Computed values

DD-RSH-CAM predicts that Cl in an interstitial position (Clᵢ) in m-zirconium dioxide (remark: further charges may be stable) has a zero-phonon line for electron capture in charge state 0 of 3.53 eV, a reorganization energy for electron capture by the q = 0 defect of 1.58 eV, an average phonon energy ⟨ħω⟩ for electron trapping at a defect of charge 0 of 49 meV, a HR factor S, lower limit (e⁻ capture, charge state 0) of 32.0, a classical barrier for nonradiative electron capture in the 0 charge state of 0.60 eV and a luminescence peak if a centre of charge 0 captures an electron radiatively of 1.95 eV.
DFT (r2SCAN) predicts that a neutral Sc-on-Zn antisite in ScZrZn2 (P4/mmm) (32-atom cell) has a D(E) averaged from about 0.4 eV below to about 0.4 eV above EF of 0.815 states/eV per atom.